| compound | symmetry | functional | result |
|---|---|---|---|
| tetragonal TaRu16Si15 | P4/mmm, no. 123 | r2SCAN meta-GGA | Ru d-band centre (occupied states only) -3.79 eV |
| rhombohedral RbMnBr2Cl | R-3m, no. 166 | r2SCAN+U+rVV10 | Br-site Vzz -11.4 ×10²¹ V/m²; quadrupole asymmetry parameter for bromine 0.30; Br NQCC (absolute value) 85.4 MHz; highest zero-field quadrupole resonance frequency of the Br nuclei 43.4 MHz; Cl-site Vzz 9.81 ×10²¹ V/m²; quadrupole asymmetry parameter for chlorine 0.03 |